Simulation summary

r²SCAN shifted to the HSE06 gap run on B₅Lu₃O₁₂ in Pmna, #53 finished: refractive index for 589 nm light polarised parallel to the a-axis = 1.85, b-axis refractive index at 589 nm = 1.84, index of refraction along c at a wavelength of 589 nm = 1.81